Calculated properties

Crystal & Space group & Case & Theory & Result \\
\hline
NiC2O4 & P21/c & at 300 K & r2SCAN+U & κ-weighted median phonon group velocity for transport along the most conductive direction 3.3 km/s; τ$_{median}$ of heat carriers along the axis of largest κ 4.4 ps \\
Ba$_{2}$MgBiAs & #36 & at 600 K & r2SCAN+rVV10 & κ-weighted median phonon group velocity for transport along the most conductive direction 1.3 km/s; τ$_{median}$ of heat carriers along the axis of largest κ 7.5 ps \\
BaMn2O(PO4)2 & C2 & at 600 K & r2SCAN+U & κ-weighted median phonon group velocity for transport along the most conductive direction 2.1 km/s; τ$_{median}$ of heat carriers along the axis of largest κ 1.9 ps \\
Ca$_{2}$ZnAs$_{2}$ & #36 & at 300 K & r²SCAN & κ-weighted median phonon group velocity for transport along the most conductive direction 2.1 km/s; τ$_{median}$ of heat carriers along the axis of largest κ 7.6 ps \\
Na$_{2}$MgCl$_{4}$ & #55 & at 300 K & r²SCAN & κ-weighted median phonon group velocity for transport along the most conductive direction 1.8 km/s; τ$_{median}$ of heat carriers along the axis of largest κ 1.3 ps \\
RbMgP & #129 & at 300 K & r2SCAN+rVV10 & κ-weighted median phonon group velocity for transport along the most conductive direction 1.9 km/s; τ$_{median}$ of heat carriers along the axis of largest κ 14 ps \\
Cu2MoS4 & P-42m & at 600 K & r2SCAN+rVV10 & median group velocity of heat-carrying phonons along the direction of lowest thermal conductivity 1.3 km/s; median lifetime of phonons carrying heat along the worst-conducting direction 17 ps \\
BaCu$_{2}$O$_{3}$ & #65 & at 300 K & r²SCAN & κ-weighted median phonon group velocity for transport along the most conductive direction 2.4 km/s; τ$_{median}$ of heat carriers along the axis of largest κ 5.6 ps \\
Hf$_{3}$ZrS$_{8}$ & #166 & at 300 K & r2SCAN+rVV10 & κ-weighted median phonon group velocity for transport along the most conductive direction 2.6 km/s; τ$_{median}$ of heat carriers along the axis of largest κ 39 ps \\
FeRh$_{2}$Se$_{4}$ & #12 & at 300 K & r²SCAN & median group velocity of heat-carrying phonons along the direction of lowest thermal conductivity 1.2 km/s; median lifetime of phonons carrying heat along the worst-conducting direction 7.0 ps \\
LaC2IO6 & C2/c & at 300 K & r²SCAN & median v$_{g}$ of heat-carrying phonons 3.0 km/s \\
Cs$_{2}$VF$_{4}$ & #139 & at 300 K & r2SCAN+U & median group velocity of heat-carrying phonons along the direction of lowest thermal conductivity 1.4 km/s; median lifetime of phonons carrying heat along the worst-conducting direction 29 ps \\